Simulation summary

PBEsol gives CaUO4 (space group R-3m) (temperature: 300) a largest principal value of the PBEsol BTE lattice thermal conductivity tensor at 300 K of 10.98 W/(m·K), a smallest principal value of the PBEsol BTE lattice thermal conductivity tensor at 300 K of 7.32 W/(m·K), a PBEsol-BTE phonon thermal conductivity anisotropy factor (maximum/minimum) at T = 300 K of 1.50, an orientation-averaged κ_ph at 300 K with all elements monoisotopic, from PBEsol Boltzmann transport of 9.79 W/(m·K), an average fractional linewidth Γ/ω at T = 300 K from the phonon BTE with PBEsol force constants of 1.9 % and a PBEsol BTE phonon MFP at 50% thermal conductivity accumulation at 300 K of 20.3 nm.
PBEsol gives half-Heusler HfPtGe (temperature: 300) a largest principal value of the PBEsol BTE lattice thermal conductivity tensor at 300 K of 18.42 W/(m·K), a smallest principal value of the PBEsol BTE lattice thermal conductivity tensor at 300 K of 18.42 W/(m·K), a PBEsol-BTE phonon thermal conductivity anisotropy factor (maximum/minimum) at T = 300 K of 1.00, an orientation-averaged κ_ph at 300 K with all elements monoisotopic, from PBEsol Boltzmann transport of 18.92 W/(m·K), an average fractional linewidth Γ/ω at T = 300 K from the phonon BTE with PBEsol force constants of 0.4 % and a PBEsol BTE phonon MFP at 50% thermal conductivity accumulation at 300 K of 77.9 nm.
PBEsol gives AcZnPO (space group P4/nmm) (temperature: 300) a largest principal value of the PBEsol BTE lattice thermal conductivity tensor at 300 K of 10.22 W/(m·K), a PBEsol lattice thermal conductivity along the least conductive direction at 300 K of 3.10 W/(m·K), a lattice thermal conductivity anisotropy ratio (max/min) at 300 K in PBEsol of 3.3, an orientation-averaged κ_ph at 300 K with all elements monoisotopic, from PBEsol Boltzmann transport of 7.96 W/(m·K), an average fractional linewidth Γ/ω at T = 300 K from the phonon BTE with PBEsol force constants of 1.8 % and a PBEsol BTE phonon MFP at 50% thermal conductivity accumulation at 300 K of 30.2 nm.
PBEsol gives CsWO2(AsO4) (space group Fddd) (temperature: 300) a largest principal value of the PBEsol BTE lattice thermal conductivity tensor at 300 K of 0.95 W/(m·K), an orientation-averaged κ_ph at 300 K with all elements monoisotopic, from PBEsol Boltzmann transport of 0.78 W/(m·K), a relative contribution of four-phonon processes to the scattering of heat-carrying modes at 300 K, from the Boltzmann transport equation with the PBEsol functional of 35 % and a PBEsol BTE phonon MFP at 50% thermal conductivity accumulation at 300 K of 2.8 nm.